First-principles data

1. Si: silicon with 3 N added and 1 Si removed, in charge state +1, structure 5424ac: PBEsol energy from the start -0.33 eV